Simulation summary

[DFT-r2SCAN] Ba3Ir2O9 (space group R-3m), (0001) surface: surface ionization energy = 4.24 eV
[r²SCAN+rVV10] monoclinic RbSb2 (space group No. 12), (100) face, Rb-terminated, with Sb beneath, from the bulk band edges: surface ionization energy = 2.66 eV
[r²SCAN+rVV10] NaB3C2N2 (space group Pm), (010) surface: surface ionization energy = 2.81 eV
[DFT-r2SCAN] monoclinic InAl2P3 (space group No. 9), (010) face, InAlP-terminated, with P beneath, from the bulk band edges: surface ionization energy = 5.74 eV
[DFT-HSE06] orthorhombic potassium oxopentachloromolybdate(V) (space group No. 62), (011) face, KCl-terminated, with Cl and OCl beneath, from the bulk band edges: surface ionization energy = 6.92 eV
[DFT-HSE06] monoclinic rubidium chlorochromate (space group No. 14), (10-1) face, Cl-terminated, with half a layer of O, Cr (out of CrO), Rb (out of RbO), O (out of RbO), O (out of CrO), Cl, half a layer of O and CrO beneath, from the bulk band edges: surface ionization energy = 8.90 eV
[DFT-HSE06] orthorhombic In4As3P (space group No. 25), (001) face, terminated by half a layer of In, with AsP beneath, from the bulk band edges: surface ionization energy = 4.92 eV
[DFT-HSE06] CrN (space group Immm), (211) surface, ending in N over Cr, from the bulk band edges: surface ionization energy = 5.44 eV
[DFT-HSE06] monoclinic SrCu2(SeO3)2Cl2 (space group No. 4), (001) face, Cu-terminated, with SeO2Cl beneath, from the bulk band edges: surface ionization energy = 8.01 eV
[r²SCAN+rVV10] TlBi2Cl7 (space group P-1), (100) surface, ending in Cl over Tl and Cl, from the bulk band edges: surface ionization energy = 7.05 eV
[r²SCAN+U] cubic Pt2In2O7 (space group No. 227), (110) face: surface ionization energy = 6.17 eV
[DFT-r2SCAN] SnSi2O6 (space group C2), (001) surface: surface ionization energy = 8.61 eV